tetragonal Pt4Cu5Zn (space group #83) by r²SCAN => net magnetic moment 0.00 μB per formula unit
trigonal In2Se3 (space group #164) by r²SCAN+rVV10 => magnetic moment 0.00 μB/formula unit